{"formula": "Sr₇SnN₆", "sg": "Pbcn", "case": "119Sn Mössbauer parameters", "xc": "r2SCAN", "Sn Mössbauer isomer shift with respect to CaSnO₃ or SnO₂ [mm/s]": 1.02, "ΔE_Q(Sn) [mm/s]": -0.19, "V_zz at the Sn nucleus [×10²¹ V/m²]": 2.34, "electric field gradient asymmetry η at the tin nucleus": 0.10}
{"formula": "PbSn2Po3", "sg": "Immm", "case": "119Sn Mössbauer spectrum", "xc": "r2SCAN+rVV10", "Sn Mössbauer isomer shift with respect to CaSnO₃ or SnO₂ [mm/s]": 3.41}
{"formula": "Ti₈VSn₂", "sg": "Immm", "case": "119Sn Mössbauer parameters", "xc": "r2SCAN", "Sn Mössbauer isomer shift with respect to CaSnO₃ or SnO₂ [mm/s]": 1.52, "ΔE_Q(Sn) [mm/s]": -0.46, "V_zz at the Sn nucleus [×10²¹ V/m²]": 5.04, "electric field gradient asymmetry η at the tin nucleus": 0.77}
{"formula": "RbCrSnS4", "sg": "Pm", "case": "119Sn Mössbauer spectrum", "xc": "r2SCAN+rVV10", "Sn Mössbauer isomer shift with respect to CaSnO₃ or SnO₂ [mm/s]": 1.16, "ΔE_Q(Sn) [mm/s]": 0.19, "V_zz at the Sn nucleus [×10²¹ V/m²]": -2.26, "electric field gradient asymmetry η at the tin nucleus": 0.39}